We ran r2SCAN+rVV10 with HSE06 band edges on the CdF2(111)/Na3PaF8(112) heterojunction and found that its valence offset (film less substrate) is 0.592 eV and its conduction offset (film less substrate) is -0.491 eV.
We ran PET-MAD-S 1.6 (machine-learned potential) on K2Mg2PAs (space group No. 99) and found that its energy of formation is -0.84 eV/atom.
We ran DFT-HSE06 on LaRuMnSi2 (space group F222) (remark: doubtful: it includes the strain energy of another functional's geometry) and found that its energy of formation is -0.75 eV/atom.
When Ba2Pt2Cu (space group Immm) is calculated with DFT-r2SCAN, the quadrupole coupling size (Cu) is 35.1 MHz and the highest NQR line (Cu) is 20.2 MHz.